First-principles data

formula & space group & system & theory & result \\
\hline
Ni₃InSnS₂ & R3̄m, No. 166 & (0001) in-plane biaxial strain of -1.5% & PBEsol+DMFT & γel 7.126 mJ/(mol K²) \\
Rb₄NaCe₃S₈ & R3̄m, No. 166 & - & r²SCAN+rVV10 & energy above hull (E_hull) 14 meV/atom; E_coh 4.52 eV per atom; DOS at the Fermi level 0.92 per eV per atom; Sommerfeld parameter γ from the bare DOS at EF 34.6 mJ/(mol K²); density 3.81 g cm⁻³ \\
La5Cu19P12 & P-62m & - & r2SCAN & energy above hull (E_hull) 9 meV/atom; E_coh 4.34 eV per atom; DOS at the Fermi level 0.25 per eV per atom; Sommerfeld parameter γ from the bare DOS at EF 21.6 mJ/(mol K²); density 6.79 g cm⁻³ \\
BaSm₂PdO₅ & P4/mbm, No. 127 & - & r2SCAN & constant-volume heat capacity at 50 K 44.1 J/(mol K); constant-volume heat capacity at 100 K 102.6 J/(mol K); constant-volume heat capacity at 200 K 162.0 J/(mol K); constant-volume heat capacity at 298 K 188.1 J/(mol K); constant-volume heat capacity at 600 K 213.3 J/(mol K); constant-volume heat capacity at 1000 K 220.5 J/(mol K) \\